1. MgMnTeO6 in P312: SevenNet-l3i5 (machine-learned potential) (remark: not the ground state) cell volume 101.5 Å³, number of formula units Z 1
2. L12 Cu3Au in Pm-3m: r2SCAN volume of the conventional unit cell 52.08 Å³, number of atoms in the cell 4
3. BiPbAgSe3 in P3m1: r²SCAN+rVV10 unit cell volume 156.2 Å³, number of atoms in the cell 6, volume per atom 26.03 Å³
4. Al5N2PAs2 in R3m: MACE-MPA-0 (machine-learned potential) unit cell volume (hexagonal axes, Z = 3) 516.5 Å³
5. AgCu3O2 in R-3m: PBEsol unit cell volume (hexagonal axes, Z = 3) 247.9 Å³
6. AlMg in P4/mmm: PBEsol cell volume V 37.81 Å³, number of formula units Z 1
7. tetragonal SnF2: PBEsol cell volume V 210.3 Å³, number of formula units Z 4
8. ScCu3Ga2 in P63/mmc: r2SCAN unit-cell volume 173.0 Å³, number of formula units Z 2, volume per atom 14.42 Å³
9. InBiCa2S5 in Cmc21: PBEsol cell volume V (Z = 4) 815.8 Å³
10. FePtCo in P3m1: PET-OMat-S (machine-learned potential) unit cell volume 39.26 Å³, number of atoms in the cell 3
11. Zn3Rh4La2 in Cmce: r2SCAN unit cell volume 644.4 Å³, number of atoms in the cell 36, volume per atom 17.90 Å³
12. HgF2 in Fm-3m: PBEsol conventional cell volume 170.6 Å³, number of atoms in the cell 12